DFT results

KSeO4 (P-1)
functional: MACE-MPA-0 (machine-learned potential)
cell volume: 220.5 Å³
number of formula units Z: 2
volume per atom: 18.38 Å³

HfScCa2Sb2 (P-4m2)
functional: r2SCAN meta-GGA
unit cell volume (6 atoms): 160.6 Å³

PtY4SeS2 (P2/m)
functional: r2SCAN meta-GGA
volume of the unit cell: 183.0 Å³
number of atoms in the cell: 8

AlGaCo4O7 (P6_3/mmc)
functional: PBE+U
conventional cell volume (26 atoms): 295.6 Å³
volume per atom: 11.37 Å³

LiGdMg14Se16 (I4/mmm)
functional: HSEsol
unit cell volume: 1312 Å³
number of formula units Z: 2

In5Cu3As2Se6 (I-43m)
functional: r²SCAN+rVV10
unit-cell volume: 1610 Å³
number of formula units Z: 4

RhPt6Ag3 (P3m1)
functional: HSE12
remark: doubtful
volume of the conventional unit cell: 156.4 Å³
number of atoms in the cell: 10

sodium yttrium sulfide (NaYS2) (R3m)
functional: PET-OMat-S (machine-learned potential)
unit cell volume (hexagonal axes): 281.9 Å³
number of atoms in the cell: 12
volume per atom: 23.49 Å³

diindium trioxide (In2O3) (Pnma)
functional: revPBE
unit-cell volume (Z = 4): 263.5 Å³

Mn2SrH6 (P6/mmm)
functional: r2SCAN meta-GGA
conventional cell volume (Z = 1): 91.89 Å³

Ta2Li (P21/m)
functional: CHGNet 0.3.0 (machine-learned potential)
remark: doubtful: it relaxed to a cell whose proportions differ from the given one's by over 8%
volume of the conventional unit cell: 106.1 Å³
number of formula units Z: 2
volume per atom: 17.69 Å³

Al3CuNiCo (Amm2)
functional: HSEsol
conventional cell volume: 145.2 Å³
number of atoms in the cell: 12